Simulation summary

r²SCAN predicts that ordered Y2CSe0.5S0.5 (#187) has a number of electrons in occupied 4d states per Y atom of 1.8, a number of electrons in occupied 2p states per C atom of 3.4, an occupied C 2p band center relative to the valence band maximum of -1.09 eV, a number of electrons in occupied 4p states per Se atom of 4.7, an occupied Se 4p band center relative to the valence band maximum of -3.09 eV and a number of electrons in occupied 3p states per S atom of 4.8.

r²SCAN gives Tl2PbCu(NO2)6 (#69) an E_hull of 130 meV atom⁻¹, a cohesive energy of 3.79 eV per atom, a theoretical density of 5.18 g/cc and a ΔHf (incl. SOC) of -0.406 eV per atom.

r²SCAN+rVV10 gives Sc5Cl8 (C2/m) an elastic stiffness C11 of 37.9 GPa, an elastic stiffness C12 of 15.9 GPa, an elastic stiffness C13 of 18.7 GPa, an elastic stiffness C22 of 87.2 GPa, an elastic stiffness C23 of 18.4 GPa and an elastic stiffness C33 of 39.9 GPa.

r²SCAN with spin–orbit coupling gives GeSb2Te4 (#160) (remark: The undoped crystal's own electrons and holes change the coefficient by 10 μV/K or more up to 10¹⁹ per cm³ at 300 K, up to 10²⁰ at 600 K and up to 10²⁰ at 900 K, and the second set's often at heavier doping and lower temperature too. Those values hang on the overlap, and on giving electrons and holes the same relaxation time. r2SCAN can close a real gap. HSE06 gives these bands no gap) a ni at room temperature of 1e+19 cm^-3, a ni at 600 K of 2.7e+19 cm^-3 and a ni at 900 K of 5.9e+19 cm^-3.

r²SCAN+U gives SrBiCr2O6 (#1) an E_hull of 40 meV atom⁻¹, a theoretical density of 7.10 g/cc and a ΔHf (incl. SOC) of -2.192 eV per atom.

r²SCAN gives Ba2Zn3InGa4 (#115) a worst-axis ρ0λ of 28.1 ×10⁻¹⁶ Ω m².

GGA-PBEsol predicts that ordered LiBr0.5I0.5 (#123) has an average volume per atom of 23.2 A^3/atom.

MACE-MPA-0+D3(BJ) (machine-learned potential) gives the Ba_W defect in 2H-WS2 (#194) (1 in every 8 substituted) a substitutional energy of 5.15 eV.

PET-OMat-S+D3(BJ) (machine-learned potential) gives Al3PAsSb (#8) (+6.75% shear, axes [010] and [001]) a ΔE vs. the undeformed cell of 13.10 meV atom⁻¹ and a stress in shear of 2.625 GPa.

r²SCAN+rVV10 predicts that bismuth (0001) deposited on Gd2BiO2 (103) has a work of separation of 0.601 J/m^2, a minimum interfacial distance of 3.21 Å and a contact potential difference V_CPD of 0.281 eV.

r²SCAN gives Mo2Fe3Ni (P63/mmc) an ε2 at 3 eV excluding the intraband (Drude) term of 20 and an ε2 at 5 eV excluding the intraband (Drude) term of 10.

optB88-vdW gives ordered CsLiS0.5Se0.5 (#99) an average volume per atom of 27.2 A^3/atom.

GGA-PBEsol predicts that LaAlH6 (#225) has a calculated minimum direct band gap of 2.501 eV.

r²SCAN gives CoAuSn4 (#123) a reflectance trough wavelength of 620 nm and a reflectance at the dip of 59 %.

r²SCAN gives the Mössbauer hyperfine parameters of 193Ir in TiIrAl3 (#221) an Ir isomer shift δ (vs. Ir metal) of 0.42 mm/s.

r²SCAN predicts that Cu5Zn6 (Immm) has a reflectance trough wavelength of 440 nm and a reflectance at the dip of 45 %.